RhNiMg4 [No. 123] was studied in r²SCAN, where its EFG Vzz (Ni) equals -2.74 ×10²¹ V/m², its asymmetry parameter η of the Ni EFG tensor equals 0.00, its abs(CQ) for Ni equals 10.7 MHz, its position of the highest-frequency peak in the nickel NQR spectrum equals 5.37 MHz, its EFG Vzz (Rh) equals 4.77 ×10²¹ V/m² and its asymmetry parameter η of the Rh EFG tensor equals 0.00. MgCuKSe2 [No. 13] was studied in HSE06, where its calculated band gap equals 3.22 eV. FeB3F12 [No. 176] was studied in r2SCAN+U+rVV10 shifted to the HSE06 gap, where its refractive index in the long-wavelength limit equals 1.45, its optical dielectric constant equals 2.10, its real refractive index (589 nm) equals 1.47, its double refraction at long wavelengths equals 0.024, its birefringence Δn at 589 nm equals 0.027 and its Vd equals 33. P-type transport in NbGaSr2O6 [No. 87] was studied in r2SCAN + spin-orbit coupling, where its S at carrier concentration 1e+18 cm⁻³ and T = 300 K equals 725 μV K⁻¹, its S at carrier concentration 1e+19 cm⁻³ and T = 300 K equals 527 μV K⁻¹, its S at carrier concentration 1e+20 cm⁻³ and T = 300 K equals 330 μV K⁻¹ and its S at carrier concentration 1e+21 cm⁻³ and T = 300 K equals 143 μV K⁻¹. Within r²SCAN, Ca3Mg2Zn2 [C2/m] is found to have a zinc 3d occupation number per atom of 10 and an occupied Zn 3d band center relative to the Fermi level of -7.42 eV. Within GAM, Ca3Pd4Sn2 [C2/m] (remark: doubtful) is found to have an average DOS within approximately ±0.4 eV of the Fermi level of 0.497 states/eV per atom. Within PBEsol+SOC, the (100) surface of UCoP2 [P4/nmm] (5.5 Å film) is found to have a specific surface energy of 1.88 J/m^2. Within LDA, cubic Laves phase V2Hf is found to have a second-order elastic constant C33 of 187 GPa, a second-order elastic constant C44 of 7.2 GPa and a second-order elastic constant C66 of 7.2 GPa. Experimentally, V2Hf (Fd-3m) has a C44 of 17 GPa (Laves C15, 200 K). CdIn2SiP4 [I-42m] was studied in r²SCAN, where its bulk modulus equals 75 GPa. A random alloy of Al0.923B0.077As [F-43m] was studied in r²SCAN, where its alloy mixing energy E_mix equals 42.0 meV per atom, its mixing enthalpy interaction parameter equals 1.184 eV per shared site, its mass density equals 3.78 g/cc and its relative volume of mixing ΔV_mix/V_Vegard equals 0.1 %. The (1 0 0) surface of Ag3Zr4 [No. 139] (6.7 Å film) was studied in r2SCAN+SOC, where its work function Φ equals 3.39 eV. Within HSE06+D3, SiF4 [I-43m] (at 2 GPa) is found to have a softest optical mode frequency at q = 0 (negative if unstable) of 151.4 cm^-1.